Calculated properties

| Compound | Symmetry | System | Theory | Remark | Result |
|---|---|---|---|---|---|
| ordered Mg0.75Zn0.25Se | P-43m | Li substitutional on Zn, defect formation energy minimized over growth conditions | r2SCAN+rVV10 with HSE06 band edges | further charges may be stable | ΔE_f(q = +1) with the Fermi energy at the VBM 1.36 eV; ΔE_f(q = 0) with the Fermi energy at the VBM 0.99 eV; ΔE_f(q = -1) with the Fermi energy at the VBM 1.80 eV |
| Au2 Cr1 Pd1 | P4/mmm | - | GGA-PBEsol | - | length of lattice vector a 3.968 Å; c 3.970 Å; density ρ 14.68 g/cm³; avg. NN distance r_NN 2.806 Å; average distance from Au to its 12 nearest neighbors 2.806 Å |
| Al1 Ba1 Ga2 Pd2 | Cmcm | - | r²SCAN | - | volume per atom 20.0 A^3/atom |
| ordered ScHf0.5Zr0.5 | Pmm2 | - | r²SCAN | - | energy width ΔE of the hyperbolic window 0.00 eV; average interband contribution to Im(ε) in the 800–2500 nm range 46 |